Calculated properties

* Hg4 S1 Se2 Te1 (#38): Stillinger-Weber (force field) unit-cell volume 457.6 Å³, number of formula units Z 2
* Bi1 Cl16 Nb2 Sb1 (#5): MACE-MPA-0+D3(BJ) (machine-learned potential) unit-cell volume 1158 Å³, number of atoms in the cell 40, volume per atom 28.96 Å³